Calculated properties

Within r2SCAN with HSE06 band edges, BaRh2Ge4S6 [No. 61] is found to have a p-type limit of E_F − E_V of -0.12 eV. Within r2SCAN with HSE06 band edges, rhombohedral LaOF [R-3m] is found to have a p-type limit of E_F − E_V of 1.36 eV. strontium titanate [No. 167] was studied in r2SCAN with HSE06 band edges (remark: By its imaginary polar vibration the perfect crystal would distort at 0 K, and these numbers are for the undistorted form), where its p-type limit of E_F − E_V equals 1.08 eV and its depth of the n-type pinning level below E_C equals -1.18 eV. Within r2SCAN with HSE06 band edges, Zn2GeSiP4 [No. 82] is found to have a p-type limit of E_F − E_V of -0.04 eV and a depth of the n-type pinning level below E_C of 0.08 eV. Sr3As4 [Fdd2] was studied in r2SCAN+rVV10 with HSE06 band edges, where its p-type limit of E_F − E_V equals -0.40 eV and its depth of the n-type pinning level below E_C equals -0.55 eV. silver metasilicate [No. 19] was studied in r2SCAN with HSE06 band edges (remark: only lower bounds), where its p-type limit of E_F − E_V equals -0.30 eV and its depth of the n-type pinning level below E_C equals 0.26 eV.